Computed values

Formula	Symmetry	System	Functional	Result
AgHgSBr	Pmma	n-type conduction	HSE06 + SOC	highest power factor over relaxation time (300 K) 2.4 ×10¹⁰ W/(m K² s); highest power factor over relaxation time (600 K) 6.5 ×10¹⁰ W/(m K² s); highest power factor over relaxation time (900 K) 12 ×10¹⁰ W/(m K² s)
CaAg6F8	R-3	-	r2SCAN + SOC	r2SCAN gap with the coupling 1.05 eV
BaSn2O3	C2/c	In on Sn's site	r2SCAN with HSE06 band edges	zero phonon line (electron capture at charge 0) 1.10 eV; relaxation energy (electron capture at charge 0) 0.41 eV; mean phonon energy (electron capture at charge 0) 42 meV; lower bound on the Huang Rhys factor (electron capture at charge 0) 9.7; classical barrier to nonradiative capture (electron capture at charge 0) 0.30 eV; emission peak if radiative (electron capture at charge 0) 0.69 eV
YbZn11	I41/amd	-	r2SCAN	resistivity times mean free path along worst axis 28.3 ×10⁻¹⁶ Ω m²
Ba2RuO4(O2)	Pbcm	-	r2SCAN	density 4.43 g/cm³; energy above competing phases 113 meV/atom; cohesive energy 4.87 eV/atom
Mn8O13F3	Pm	-	HSE06	sizes of the largest moments within atomic spheres (Mn) 3.31 μB; sizes of the largest moments within atomic spheres (O) 0.20 μB
Ni2RuIrAl4	R-3m	-	r2SCAN	density 8.51 g/cm³; hydrostatic bulk modulus 198 GPa
LiVPtZn	F-43m	on the lattice of LiNbPtZn	HSE06	Poisson's ratio (Hill average) 0.276; longitudinal speed of sound in a polycrystal 4.323 km/s; transverse speed of sound in a polycrystal 2.406 km/s; elastic Debye temperature 327.4 K
LaS (100) (Fm-3m) on top of BaTiO3 (100) (Amm2)	-	-	r2SCAN+rVV10	shortest distance across 2.57 Å; interface dipole -2.04 eV
CaMnP2O7	P-1	at 300 K	r2SCAN+U	lattice thermal conductivity (a) 2.4 W/(m K); lattice thermal conductivity (b) 1.9 W/(m K); lattice thermal conductivity (c) 2.6 W/(m K)
MoCo3Si5	P3m1	(11-20) surface, 7.5 Å film	r2SCAN	mean distance to the nearest neighbour 2.270 Å; distance between the film's outermost nuclei 5.822 Å; shortest distance between two atoms 2.228 Å
BiCrGeO6	P42nm	-	r2SCAN+U shifted to the HSE06 gap	calculated onset above band gap 0.90 eV; onset of direct absorption at 10 per μm 3.40 eV; direct absorption at 589 nm 0.14 per μm; efficiency of an ideal solar cell 0.5 μm thick by direct absorption 8.9 %